Calculated properties

Calculations on Ag3FeV2O8 [C2/c] with r2SCAN+U yield a hole mass (at 10° from c) of 3.0 m_e, a hole mass (along b) of 3.8 m_e and a hole mass (at 10° from the normal to the bc plane) of 15 m_e. With r2SCAN+U, we obtain for K2Mn3(SO4)3(OH)2·2H2O [No. 36] a hole mass (along c) of 10 m_e. Calculations on PbK2O3 [No. 193] with r2SCAN yield a hole mass (in the ab plane) of 7.3 m_e. Calculations on LiAuIn2Se4 [I-42m] with r2SCAN+rVV10 yield a hole mass (in the ab plane) of 0.68 m_e and a hole mass (along c) of 0.99 m_e. With r2SCAN+U, we obtain for Mo5GdO8 [No. 14] a hole mass (along b) of 1.8 m_e and a hole mass (along a) of 8.4 m_e. Calculations on LuCuO3 [Pnma] with r2SCAN yield a hole mass (along b) of 2.6 m_e, a hole mass (along c) of 3.6 m_e and a hole mass (along a) of 5.2 m_e. Calculations on h-MgO with r2SCAN yield a hole mass (in the ab plane) of 2.2 m_e and a hole mass (along c) of 0.53 m_e. Calculations on C16H11N5S2 [No. 2] with r2SCAN+rVV10 yield a hole mass (along b) of 5.5 m_e. Calculations on MgBaSe2 [No. 62] with r2SCAN+rVV10 yield a hole mass (along a) of 0.23 m_e, a hole mass (along b) of 2.3 m_e and a hole mass (along c) of 23 m_e.